Calculated properties

Ca-Sc-Pd compound Ca2ScPd9 (space group P4/mmm) | DFT (r2SCAN) | reflectance at 450 nm 55 % | reflectance at 550 nm 50 % | reflectance at 633 nm 52 % | reflectance at 650 nm 51 %
ScIr2Al (space group P4/mmm) | DFT (r2SCAN) | reflectance at 450 nm 46 % | reflectance at 550 nm 57 % | reflectance at 633 nm 54 % | reflectance at 650 nm 54 %
scandium antimonide Sc2Sb (space group I4/mmm) | DFT (r2SCAN) | reflectance at 450 nm 41 % | reflectance at 550 nm 34 % | reflectance at 633 nm 33 % | reflectance at 650 nm 33 %
Mg5InGa4 (space group P4/mmm) | DFT (r2SCAN) | reflectance at 450 nm 71 % | reflectance at 550 nm 70 % | reflectance at 633 nm 94 % | reflectance at 650 nm 95 %
Hf5ZrRu4 (space group P4/mmm) | DFT (r2SCAN) | reflectance at 450 nm 48 % | reflectance at 550 nm 52 % | reflectance at 633 nm 54 % | reflectance at 650 nm 54 %
Zr-Ir-Cu compound ZrIrCu (space group Cmcm) | DFT (r2SCAN) | reflectance at 450 nm 49 % | reflectance at 550 nm 52 % | reflectance at 633 nm 56 % | reflectance at 650 nm 56 %
Ti2MnFeIr2Al2 (space group P-4m2) | DFT (r2SCAN) | reflectance at 450 nm 47 % | reflectance at 550 nm 46 % | reflectance at 633 nm 46 % | reflectance at 650 nm 47 %
yttrium tantalum nitride Y5TaN6 (space group C2/m) | DFT (r2SCAN) | reflectance at 450 nm 19 % | reflectance at 550 nm 5 % | reflectance at 633 nm 20 % | reflectance at 650 nm 31 %
Sr-Au-Zn compound Sr3Au4Zn7 (space group C2/m) | DFT (r2SCAN) | reflectance at 450 nm 65 % | reflectance at 550 nm 65 % | reflectance at 633 nm 69 % | reflectance at 650 nm 70 %
La-Ir-Zn compound La5Ir2Zn5 (space group C2/m) | DFT (r2SCAN) | reflectance at 450 nm 47 % | reflectance at 550 nm 46 % | reflectance at 633 nm 55 % | reflectance at 650 nm 57 %
AgOs2O2Br6 (space group Cm) | r2SCAN+rVV10 | reflectance at 450 nm 30 % | reflectance at 550 nm 33 % | reflectance at 633 nm 32 % | reflectance at 650 nm 32 %
tantalum iron boride TaFeB4 (space group P6/mmm) | DFT (r2SCAN) | reflectance at 450 nm 56 % | reflectance at 550 nm 51 % | reflectance at 633 nm 52 % | reflectance at 650 nm 53 %
Ac-Ag-Cd compound AcAg4Cd2 (space group I4/mmm) | DFT (r2SCAN) | reflectance at 450 nm 56 % | reflectance at 550 nm 61 % | reflectance at 633 nm 66 % | reflectance at 650 nm 67 %
Y-Rh-Pd-Sn compound Y3Rh2PdSn3 (space group P-62m) | DFT (r2SCAN) | reflectance at 450 nm 43 % | reflectance at 550 nm 50 % | reflectance at 633 nm 53 % | reflectance at 650 nm 53 %
Ca-Pd-Au-Sn compound Ca3PdAu2Sn3 (space group P-62m) | DFT (r2SCAN) | reflectance at 450 nm 49 % | reflectance at 550 nm 55 % | reflectance at 633 nm 58 % | reflectance at 650 nm 59 %
calcium palladium silicide Ca2PdSi2 (space group C2/m) | DFT (r2SCAN) | reflectance at 450 nm 41 % | reflectance at 550 nm 40 % | reflectance at 633 nm 40 % | reflectance at 650 nm 40 %
magnesium rhodium beryllium boride Mg2Rh5BeB2 (space group P4/mbm) | DFT (r2SCAN) | reflectance at 450 nm 47 % | reflectance at 550 nm 47 % | reflectance at 633 nm 53 % | reflectance at 650 nm 55 %
tin arsenide Sn4As3 (space group R-3m) | r2SCAN+rVV10 | reflectance at 450 nm 77 % | reflectance at 550 nm 77 % | reflectance at 633 nm 73 % | reflectance at 650 nm 74 %
La-Y-Al compound LaYAl4 (space group F-43m) | DFT (r2SCAN) | reflectance at 450 nm 57 % | reflectance at 550 nm 63 % | reflectance at 633 nm 62 % | reflectance at 650 nm 63 %
Sc-Cu-Zn compound Sc2CuZn3 (space group Pmm2) | DFT (r2SCAN) | reflectance at 450 nm 44 % | reflectance at 550 nm 50 % | reflectance at 633 nm 64 % | reflectance at 650 nm 65 %
Nb5B2S2 (space group Cmce) | DFT (r2SCAN) | reflectance at 450 nm 52 % | reflectance at 550 nm 50 % | reflectance at 633 nm 52 % | reflectance at 650 nm 52 %
Zr-Ni-Pd-Sn compound ZrNiPdSn (space group F-43m) | DFT (r2SCAN) | reflectance at 450 nm 42 % | reflectance at 550 nm 45 % | reflectance at 633 nm 45 % | reflectance at 650 nm 45 %
Ti2Cu4GaAl (space group P4/mmm) | DFT (r2SCAN) | reflectance at 450 nm 36 % | reflectance at 550 nm 36 % | reflectance at 633 nm 44 % | reflectance at 650 nm 45 %
Y8P3NS3 (space group R-3m) | DFT (r2SCAN) | reflectance at 450 nm 25 % | reflectance at 550 nm 16 % | reflectance at 633 nm 26 % | reflectance at 650 nm 31 %
MgCu2-type GdRu2 | DFT (r2SCAN) | reflectance at 450 nm 61 % | reflectance at 550 nm 71 % | reflectance at 633 nm 71 % | reflectance at 650 nm 71 %
Hf-Ni-Cu compound Hf4Ni3Cu (space group Pmm2) | DFT (r2SCAN) | reflectance at 450 nm 48 % | reflectance at 550 nm 52 % | reflectance at 633 nm 52 % | reflectance at 650 nm 53 %
yttrium scandium phosphide Y3ScP4 (space group P2/c) | DFT (r2SCAN) | reflectance at 450 nm 36 % | reflectance at 550 nm 37 % | reflectance at 633 nm 38 % | reflectance at 650 nm 38 %
ScZr4S8 (space group R-3m) | DFT (r2SCAN) | reflectance at 450 nm 37 % | reflectance at 550 nm 23 % | reflectance at 633 nm 16 % | reflectance at 650 nm 16 %
W-Pt-Cu compound WPt2Cu (space group P4/mmm) | DFT (r2SCAN) | reflectance at 450 nm 61 % | reflectance at 550 nm 56 % | reflectance at 633 nm 60 % | reflectance at 650 nm 61 %
Zr-Rh-Zn compound Zr5Rh4Zn (space group P4/mmm) | DFT (r2SCAN) | reflectance at 450 nm 37 % | reflectance at 550 nm 51 % | reflectance at 633 nm 59 % | reflectance at 650 nm 59 %
Ta-Tc-Os compound Ta5Tc4Os (space group P4/mmm) | DFT (r2SCAN) | reflectance at 450 nm 58 % | reflectance at 550 nm 61 % | reflectance at 633 nm 58 % | reflectance at 650 nm 57 %
Pt-Ag-Sn compound Pt2AgSn (space group Fm-3m) | DFT (r2SCAN) | reflectance at 450 nm 33 % | reflectance at 550 nm 46 % | reflectance at 633 nm 55 % | reflectance at 650 nm 57 %